DFT results

AsSeI (space group P21/c) by r2SCAN + SOC → valence spin splitting 0.00 meV, valence spin splitting coefficient α 0.00 eV Å, conduction spin splitting 0.00 meV, conduction spin splitting coefficient α 0.00 eV Å
NiPt2Se6 (space group No. 12) by r2SCAN+rVV10 → mean phonon frequency (Ni) 239 cm-1, mean phonon frequency (Pt) 146 cm-1, mean phonon frequency (Se) 168 cm-1
Ag3OsBr6Cl2 (space group No. 12) by r2SCAN+rVV10 → volume 26 Å³ per atom
tetragonal titanium trialuminide (001) deposited on tantalum nitride (10-10) [P-6m2] by r2SCAN+rVV10 → work of separation 3.24 J/m², shortest distance across 1.93 Å, contact potential -1.18 eV
LiScAgAl (space group No. 216) by rev-vdW-DF2 (remark: without LO-TO splitting) → top optical phonon 367 cm⁻¹
Ce3CuGeS7 (space group No. 173), (10-10) surface plane, S termination above S and Ce by r2SCAN → highest filled level of the slab below the vacuum 4.59 eV, tensile surface stress averaged over directions 0.8 N/m
La4Cu4O4SeS3 (space group No. 99) by r2SCAN (remark: signs depend on the cell's orientation) → electrons' part of the Pockels coefficient (r33) 0.03 pm/V, electrons' part of the Pockels coefficient (r51) 0.05 pm/V, electrons' part of the Pockels coefficient (r13) 0.04 pm/V
SiSSe (space group No. 12) by M06-SX → computed band gap 3.5 eV
amorphous Fe78B14Hf8 by r2SCAN (remark: a learned potential made the glass) → harmonic heat capacity (500 K) 0.400 J/(g K), harmonic heat capacity (600 K) 0.406 J/(g K)
MoCr2Si6 (space group No. 21) by r2SCAN + SOC → valence spin splitting 0.00 meV, conduction spin splitting 0.00 meV, conduction spin splitting coefficient α 0.06 eV Å
Cu2GaBS4 (space group No. 82), conduction-band electrons by HSE06 + SOC → highest power factor over relaxation time (300 K) 15 ×10¹⁰ W/(m K² s), highest power factor over relaxation time (600 K) 44 ×10¹⁰ W/(m K² s), highest power factor over relaxation time (900 K) 72 ×10¹⁰ W/(m K² s)
KUS2 (space group No. 166) by r2SCAN+rVV10 → reflectance (450 nm) 13 %, reflectance (550 nm) 9 %, reflectance (633 nm) 10 %, reflectance (650 nm) 12 %